Calculated properties

U2RhC2 (I4/mmm) by DFT-r2SCAN → EF-referenced center of mass of the occupied C 2p partial DOS -2.86 eV